First-principles data

monoclinic Ti6C5Se (C2/m, #12) was studied in GFN1-xTB (tight binding), where its unit-cell volume equals 266.1 Å³ and its number of formula units Z equals 2.
monoclinic Sn5Cu2Pt3Hf3Sc2 (C2, #5) was studied in DFT-r2SCAN, where its cell volume (Z = 2) equals 622.5 Å³ and its volume per atom equals 20.75 Å³.
Within r2SCAN+D4, tetragonal Ca3BaTe4 (P4/mmm, #123) is found to have a unit cell volume of 283.2 Å³ and a number of formula units Z of 1.
orthorhombic Ga2InP3 (Imm2, #44) was studied in GFN1-xTB (tight binding), where its volume of the conventional unit cell (12 atoms) equals 280.6 Å³.